Computed values

PET-OMat-S (machine-learned potential) predicts that W5Mo intermetallic (No. 123) has a unit-cell volume (6 atoms) of 96.63 Å³ and a volume per atom of 16.11 Å³. DFT-PBEsol gives AgLi2AsTe4 (No. 121) a unit-cell volume (16 atoms) of 468.7 Å³. PET-MAD-S 1.6 (machine-learned potential) gives La4CuAg2In intermetallic (No. 166) a unit-cell volume (hexagonal axes) of 651.3 Å³ and a number of atoms in the cell of 24. MS2 gives NaAsS2 (No. 14) a unit-cell volume of 374.7 Å³, a number of atoms in the cell of 16 and a volume per atom of 23.42 Å³. DFT-r2SCAN predicts that tetragonal spinel copper manganite has a unit-cell volume (28 atoms) of 286.7 Å³. r2SCAN+rVV10 gives Hg6SeTe5 (No. 25) a unit-cell volume of 404.9 Å³, a number of formula units Z of 1 and a volume per atom of 33.74 Å³. MACE-MPA-0 (machine-learned potential) gives CaIrSn (P-62m) a unit-cell volume of 196.4 Å³ and a number of atoms in the cell of 9. TPSS predicts that the scandium silicide Sc3Si (No. 221) has a unit-cell volume of 78.36 Å³ and a number of formula units Z of 1. DFT-r2SCAN gives LaO2 (C2/m) a unit-cell volume of 185.5 Å³ and a number of atoms in the cell of 12. SCAN predicts that Ba3Lu2Cu2O5Te2 (No. 139) has a unit-cell volume of 545.7 Å³ and a number of atoms in the cell of 28. DFT-HSE06 predicts that Ta5Pt intermetallic (No. 65) has a unit-cell volume of 208.6 Å³ and a number of atoms in the cell of 12. DFT (LDA) gives KHBrI (Pm) a unit-cell volume (Z = 1) of 132.4 Å³. PET-OMat-S+D3(BJ) (machine-learned potential) predicts that BiSbTe3 (No. 11) has a unit-cell volume (Z = 2) of 328.7 Å³. DFT-r2SCAN predicts that CsKGa2O(BO3)2 (No. 163) has a unit-cell volume (Z = 2) of 409.8 Å³. DFT (LDA) gives Zn3CTe (No. 47) a unit-cell volume (5 atoms) of 83.32 Å³. DFT-r2SCAN predicts that the technetium zinc silicide Tc2ZnSi3 (No. 15) has a unit-cell volume of 622.6 Å³ and a number of formula units Z of 8. PET-OMat-S (machine-learned potential) gives sodium orthovanadate (No. 121) a unit-cell volume of 247.8 Å³ and a number of atoms in the cell of 16. r2SCAN+rVV10 predicts that Ba2In4AsP3 (No. 156) has a unit-cell volume of 282.5 Å³, a number of formula units Z of 1 and a volume per atom of 28.25 Å³. DFT-PBEsol predicts that HfTi3 (Pm-3m) has a unit-cell volume of 71.26 Å³ and a number of formula units Z of 1. MACE-MPA-0 (machine-learned potential) predicts that the barium bismuth niobium oxide Ba2BiNbO6 (No. 38) has a unit-cell volume (Z = 2) of 345.8 Å³ and a volume per atom of 17.29 Å³. DFT-PBEsol gives the strontium iridium arsenide SrIrAs (No. 194) a unit-cell volume of 136.1 Å³ and a number of atoms in the cell of 6. DFT-PBEsol gives Ca2InBi5 (I4/mmm) a unit-cell volume (16 atoms) of 466.1 Å³. HSEsol predicts that thallium indium disulfide-III has a unit-cell volume (8 atoms) of 185.8 Å³. DFT-r2SCAN predicts that ordered Mg0.5Zn0.5Al7 (No. 38) has a unit-cell volume (32 atoms) of 519.4 Å³ and a volume per atom of 16.23 Å³.